Computed values

According to r2SCAN, kiddcreekite Cu6SnWS8 has a 11 component of the elastic stiffness tensor in Voigt notation of 86.4 GPa, a 12 component of the elastic stiffness tensor in Voigt notation of 52.1 GPa and a 44 component of the elastic stiffness tensor in Voigt notation of 32.7 GPa.

At the r²SCAN with HSE06 band edges level, Mn on Sb's site in double perovskite Ba2YSbO6 in Fm-3m (in the growth that favours it most) shows an E_f(q = +2, E_F = E_VBM) of -0.04 eV, an E_f(q = +1, E_F = E_VBM) of 0.41 eV, an E_f(q = -1, E_F = E_VBM) of 2.27 eV, an E_f(q = -2, E_F = E_VBM) of 6.23 eV and an E_f(q = -3, E_F = E_VBM) of 10.85 eV.